Simulation summary

Compound	Symmetry	Method	Result
Mn3RhS6	R-3	r2SCAN	mean atoms-in-molecules (AIM) basin volume for Mn 9.7 Å3; mean atoms-in-molecules (AIM) basin volume for Rh 14.0 Å3; mean atoms-in-molecules (AIM) basin volume for S 21.9 Å3
gadolinium iridium oxide Gd6IrO12	R-3	r2SCAN	mean atoms-in-molecules (AIM) basin volume for Gd 14.6 Å3; mean atoms-in-molecules (AIM) basin volume for Ir 11.0 Å3; mean atoms-in-molecules (AIM) basin volume for O 14.1 Å3
Fe4NaSb12 skutterudite	-	r2SCAN	mean atoms-in-molecules (AIM) basin volume for Na 9.9 Å3; mean atoms-in-molecules (AIM) basin volume for Fe 13.6 Å3; mean atoms-in-molecules (AIM) basin volume for Sb 27.3 Å3
La7AsN5	Cmcm	r2SCAN	mean atoms-in-molecules (AIM) basin volume for La 22.2 Å3; mean atoms-in-molecules (AIM) basin volume for As 32.9 Å3; mean atoms-in-molecules (AIM) basin volume for N 16.9 Å3
Mg6RhPt2	P-3m1	r2SCAN	mean atoms-in-molecules (AIM) basin volume for Mg 6.2 Å3; mean atoms-in-molecules (AIM) basin volume for Rh 27.3 Å3; mean atoms-in-molecules (AIM) basin volume for Pt 43.1 Å3
vanadium aluminum boride V2AlB6	P6/mmm	r2SCAN	mean atoms-in-molecules (AIM) basin volume for V 8.3 Å3; mean atoms-in-molecules (AIM) basin volume for Al 3.7 Å3; mean atoms-in-molecules (AIM) basin volume for B 8.6 Å3
rubidium thallium sulfide Rb4Tl2S5	P-1	r2SCAN+rVV10	mean atoms-in-molecules (AIM) basin volume for Rb 29.2 Å3; mean atoms-in-molecules (AIM) basin volume for Tl 24.1 Å3; mean atoms-in-molecules (AIM) basin volume for S 36.8 Å3
La2AgSn	P21/m	r2SCAN	mean atoms-in-molecules (AIM) basin volume for La 27.3 Å3; mean atoms-in-molecules (AIM) basin volume for Ag 30.3 Å3; mean atoms-in-molecules (AIM) basin volume for Sn 38.9 Å3
Mg6Pt5Ga intermetallic	Immm	r2SCAN	mean atoms-in-molecules (AIM) basin volume for Mg 5.4 Å3; mean atoms-in-molecules (AIM) basin volume for Pt 27.8 Å3; mean atoms-in-molecules (AIM) basin volume for Ga 18.9 Å3
Mo2CoSb2O10	C2/c	r2SCAN+U	mean atoms-in-molecules (AIM) basin volume for Co 9.1 Å3; mean atoms-in-molecules (AIM) basin volume for Mo 8.9 Å3; mean atoms-in-molecules (AIM) basin volume for Sb 20.8 Å3; mean atoms-in-molecules (AIM) basin volume for O 13.3 Å3
EuSb2F12	C2	r2SCAN+rVV10	mean atoms-in-molecules (AIM) basin volume for Eu 18.9 Å3; mean atoms-in-molecules (AIM) basin volume for Sb 8.5 Å3; mean atoms-in-molecules (AIM) basin volume for F 15.5 Å3
Y3Co2Si3	Cmcm	r2SCAN	mean atoms-in-molecules (AIM) basin volume for Y 15.5 Å3; mean atoms-in-molecules (AIM) basin volume for Co 16.6 Å3; mean atoms-in-molecules (AIM) basin volume for Si 22.2 Å3
GdOAt	P4/nmm	r2SCAN+rVV10	mean atoms-in-molecules (AIM) basin volume for Gd 16.1 Å3; mean atoms-in-molecules (AIM) basin volume for O 12.9 Å3; mean atoms-in-molecules (AIM) basin volume for At 47.0 Å3
gold indium antimonide Au8In2Sb	P-1	r2SCAN	mean atoms-in-molecules (AIM) basin volume for Au 21.2 Å3; mean atoms-in-molecules (AIM) basin volume for In 17.8 Å3; mean atoms-in-molecules (AIM) basin volume for Sb 20.4 Å3
sodium lithium tin selenide NaLiSnSe2	C2/m	r2SCAN+rVV10	mean atoms-in-molecules (AIM) basin volume for Na 10.7 Å3; mean atoms-in-molecules (AIM) basin volume for Li 3.4 Å3; mean atoms-in-molecules (AIM) basin volume for Sn 31.6 Å3; mean atoms-in-molecules (AIM) basin volume for Se 40.9 Å3
Mn2LaGeP	I4mm	r2SCAN	mean atoms-in-molecules (AIM) basin volume for La 22.0 Å3; mean atoms-in-molecules (AIM) basin volume for Mn 13.3 Å3; mean atoms-in-molecules (AIM) basin volume for Ge 22.5 Å3; mean atoms-in-molecules (AIM) basin volume for P 22.4 Å3